Simulation summary

We ran r²SCAN on Zn₃Au₅ [Immm] and found that its average Bader charge of Au is -0.38 e and its average Bader charge of Zn is 0.64 e.

When Pd₃NiTiZr₂As₄ [Pm] is calculated with r²SCAN, the average Bader charge of Zr is 1.68 e, the average Bader charge of Ti is 1.45 e, the average Bader charge of Ni is -0.11 e, the average Bader charge of Pd is -0.51 e and the average Bader charge of As is -0.79 e.

We ran r2SCAN+rVV10 on Bi₂Mg₂Y [P-3m1] and found that its average Bader charge of Y is 1.56 e, its average Bader charge of Mg is 1.52 e and its average Bader charge of Bi is -2.30 e.

When C₁₆H₂₄N₆O₂₂ [P-1] is calculated with r2SCAN+rVV10, the average Bader charge of C is 1.19 e, the average Bader charge of H is 0.62 e, the average Bader charge of O is -1.24 e and the average Bader charge of N is -1.11 e.

When Cu₂SrGeSi [I4mm] is calculated with r²SCAN, the average Bader charge of Sr is 1.36 e, the average Bader charge of Cu is -0.20 e, the average Bader charge of Ge is -0.60 e and the average Bader charge of Si is -0.37 e.

When LaMn9Si4 [I4/mcm] is calculated with r²SCAN, the average Bader charge of La is 1.52 e, the average Bader charge of Mn is 0.17 e and the average Bader charge of Si is -0.76 e.

We ran r²SCAN on Zn₈Ag₃Ca₃ [Immm] and found that its average Bader charge of Ca is 1.38 e, its average Bader charge of Ag is -0.51 e and its average Bader charge of Zn is -0.33 e.

When Ir₄MgBa₂Si₄ [Cmcm] is calculated with r²SCAN, the average Bader charge of Ba is 1.26 e, the average Bader charge of Mg is 1.54 e, the average Bader charge of Ir is -1.92 e and the average Bader charge of Si is 0.91 e.

When C9H25IN3NaO [C2/m] is calculated with r2SCAN+rVV10, the average Bader charge of Na is 0.88 e, the average Bader charge of C is 0.32 e, the average Bader charge of O is -1.27 e, the average Bader charge of N is -1.10 e, the average Bader charge of H is 0.06 e and the average Bader charge of I is -0.70 e.

When GdFrTe₂ [R-3m] is calculated with r2SCAN+rVV10, the average Bader charge of Fr is 0.76 e, the average Bader charge of Gd is 1.78 e and the average Bader charge of Te is -1.27 e.

We ran r2SCAN+U on UK₂RbBr₆ [R3] and found that its average Bader charge of Rb is 0.86 e, its average Bader charge of K is 0.86 e, its average Bader charge of U is 2.04 e and its average Bader charge of Br is -0.77 e.

We ran r²SCAN on perovskite strontium tantalum oxynitride and found that its average Bader charge of Sr is 1.59 e, its average Bader charge of Ta is 2.85 e, its average Bader charge of O is -1.36 e and its average Bader charge of N is -1.71 e.

When PtPdSe₄ [C2/m] is calculated with r2SCAN+rVV10, the average Bader charge of Pd is 0.28 e, the average Bader charge of Pt is 0.15 e and the average Bader charge of Se is -0.11 e.

When ilmenite NiTiO3 [R-3] is calculated with r2SCAN+U, the average Bader charge of Ni is 1.37 e, the average Bader charge of Ti is 2.35 e and the average Bader charge of O is -1.24 e.

We ran r2SCAN+U+rVV10 on VPb₂CsI₈ [P-1] and found that its average Bader charge of Cs is 0.84 e, its average Bader charge of Pb is 1.02 e, its average Bader charge of V is 1.44 e and its average Bader charge of I is -0.54 e.

We ran r²SCAN on HfMg₃Sc₄ [P4/mmm] and found that its average Bader charge of Sc is 0.89 e, its average Bader charge of Mg is -0.67 e and its average Bader charge of Hf is -1.56 e.

When GaPdHf [P-62c] is calculated with r²SCAN, the average Bader charge of Hf is 1.70 e, the average Bader charge of Pd is -1.50 e and the average Bader charge of Ga is -0.20 e.

When Ni₂PbF₆ [P-31m] is calculated with r2SCAN+U, the average Bader charge of Pb is 1.67 e, the average Bader charge of Ni is 1.49 e and the average Bader charge of F is -0.77 e.

When CuPtSr₂N [P4/mmm] is calculated with r²SCAN, the average Bader charge of Sr is 1.40 e, the average Bader charge of Pt is -1.46 e, the average Bader charge of Cu is 0.25 e and the average Bader charge of N is -1.60 e.

When Sc6SiSe5 [C2/m] is calculated with r²SCAN, the average Bader charge of Sc is 1.59 e, the average Bader charge of Si is -2.15 e and the average Bader charge of Se is -1.48 e.

We ran r²SCAN on Na₂SnGe₂O₈H₂ [P-1] and found that its average Bader charge of Na is 0.89 e, its average Bader charge of Sn is 2.63 e, its average Bader charge of Ge is 2.48 e, its average Bader charge of O is -1.32 e and its average Bader charge of H is 0.58 e.

When VPdF₆ [P-1] is calculated with r2SCAN+U, the average Bader charge of Pd is 1.42 e, the average Bader charge of V is 2.45 e and the average Bader charge of F is -0.64 e.

We ran r2SCAN+rVV10 on BiLa₄Se₂S [Imma] and found that its average Bader charge of La is 1.55 e, its average Bader charge of Bi is -1.61 e, its average Bader charge of Se is -1.51 e and its average Bader charge of S is -1.56 e.

We ran r²SCAN on CeBaN₂ [P6₃/mmc] and found that its average Bader charge of Ba is 1.30 e, its average Bader charge of Ce is 2.00 e and its average Bader charge of N is -1.65 e.